First-principles data

According to DFT (r2SCAN), Au$_2$CuGa [P4/mmm, no. 123] has a field gradient Vzz (Cu) of -1.30 ×10²¹ V/m², a field gradient's asymmetry (Cu) of 0.00, a quadrupole coupling size (Cu) of 6.89 MHz, a highest NQR line (Cu) of 3.45 MHz, a field gradient Vzz (Ga) of 1.60 ×10²¹ V/m² and a field gradient's asymmetry (Ga) of 0.00. At the DFT (r2SCAN) level, Y$_2$IrPdC [P4/mmm, no. 123] shows an electrons per atom (filled shells, Y 4d) of 1.9, a band centre from the Fermi level (filled shells, Y 4d) of -2.63 eV, an electrons per atom (filled shells, Ir 5d) of 7.5, a band centre from the Fermi level (filled shells, Ir 5d) of -3.26 eV, an electrons per atom (filled shells, Pd 4d) of 9.4 and a band centre from the Fermi level (filled shells, Pd 4d) of -2.71 eV.